{"compound": "TiRu7", "space_group": "Fm-3m", "method": "PBEsol", "conventional cell volume [Å³]": 433.6, "number of atoms in the cell": 32, "volume per atom [Å³]": 13.55}
{"compound": "Ba2NbSbO6", "space_group": "R3", "method": "PBE", "conventional cell volume (hexagonal axes, 30 atoms) [Å³]": 506.4, "volume per atom [Å³]": 16.88}
{"compound": "Ca2ZnP2", "space_group": "I4/mmm", "method": "r2SCAN", "conventional cell volume (Z = 2) [Å³]": 259.6, "volume per atom [Å³]": 25.96}
{"compound": "Ba8Hf7TiO24", "space_group": "Amm2", "method": "r2SCAN", "conventional cell volume [Å³]": 1154, "number of formula units Z": 2, "volume per atom [Å³]": 14.42}